{"formula": "TiBaN2", "sg": "P4/nmm, tetragonal", "xc": "the RPA on a reaction (on r²SCAN's orbitals, with some energies from r²SCAN)", "remark": "with the correction of another form of a product", "energy given off on taking up O2 by the RPA [eV per molecule]": 7.71}